compound & space group & theory & remark & result \\
\hline
WIr$_2$ & Cmcm & r2SCAN & - & unit cell volume 175.6 Å³; number of formula units Z 4; volume per atom 14.63 Å³ \\
HMgOF & Pmn2$_1$ & SevenNet-0+D3(BJ) (machine-learned potential) & - & unit cell volume (8 atoms) 70.48 Å³ \\
Ti$_3$GeO$_8$ & Cm & rigid-ion Morse (force field) & doubtful: it relaxed to a cell whose proportions differ from the given one's by over 8% & unit cell volume 285.2 Å³; number of formula units Z 2 \\
anti-NiAs-type NbN & - & r2SCAN+rVV10 & doubtful: the pseudopotential, basis or grid may have caused an error & unit cell volume (4 atoms) 44.11 Å³; volume per atom 11.03 Å³ \\
InAlN$_2$ & P3m1 & r2SCAN & - & unit cell volume (4 atoms) 51.74 Å³ \\
Ta$_4$CuNi$_2$ & Cmmm & PBEsol & - & unit cell volume (14 atoms) 203.2 Å³ \\
CrCo2PdN & P4/mmm & PET-OMat-S (machine-learned potential) & - & unit cell volume 55.32 Å³; number of atoms in the cell 5 \\
ZrTaNbVC$_4$ & R3m & SevenNet-0 (machine-learned potential) & - & unit cell volume (hexagonal axes) 268.3 Å³; number of atoms in the cell 24; volume per atom 11.18 Å³ \\
CsRbMg$_2$Bi$_2$ & P4mm & r2SCAN & - & unit cell volume 225.0 Å³; number of formula units Z 1 \\
AuAg2Zn & C2/m & PET-OMat-S (machine-learned potential) & - & unit cell volume (8 atoms) 136.3 Å³ \\
antifluorite Mg$_2$C & - & r2SCAN & - & unit cell volume 158.8 Å³; number of atoms in the cell 12; volume per atom 13.23 Å³ \\
Li$_2$CdSnSe$_4$ & I$\bar{4}$2m & SevenNet-l3i5 (machine-learned potential) & - & unit cell volume 433.5 Å³; number of formula units Z 2 \\
RhSn$_4$ & P3$_1$21 & r2SCAN & - & unit cell volume 350.1 Å³; number of formula units Z 3 \\
ScInBiO$_2$ & I4mm & PBEsol & - & unit cell volume (10 atoms) 179.6 Å³ \\
Al$_3$PSb$_2$ & I$\bar{4}$m2 & PBEsol & - & unit cell volume 311.2 Å³; number of formula units Z 2 \\
Ta$_6$Zr$_6$PdPt$_3$ & R3 & PBEsol & - & unit cell volume (hexagonal axes) 871.0 Å³; number of formula units Z 3 \\
SnTiBr$_6$ & C2/m & HSE06+D3 & - & unit cell volume (Z = 2) 513.7 Å³; volume per atom 32.11 Å³ \\
Mg$_2$Ti$_3$Pt$_{23}$ & P4mm & r2SCAN & - & unit cell volume (28 atoms) 423.6 Å³ \\
CsCu$_2$VSe$_4$ & Ama2 & PBEsol & - & unit cell volume 818.6 Å³; number of atoms in the cell 32 \\
CoF$_2$ & P4$_2$/mnm & SevenNet-0 (machine-learned potential) & - & unit cell volume (Z = 2) 72.80 Å³ \\
Ba$_3$Pb$_2$Si$_2$ & Immm & PBEsol & - & unit cell volume 467.0 Å³; number of atoms in the cell 14; volume per atom 33.36 Å³ \\
HfSiC$_2$ & P6$_3$mc & r2SCAN+rVV10 & - & unit cell volume (Z = 2) 104.1 Å³ \\
La$_2$FeTe & R$\bar{3}$m & SevenNet-l3i5 (machine-learned potential) & - & unit cell volume (hexagonal axes, 12 atoms) 365.2 Å³ \\
Ni$_9$Zn$_2$Ga$_6$Al & R$\bar{3}$ & r2SCAN & - & unit cell volume (hexagonal axes) 637.2 Å³; number of formula units Z 3 \\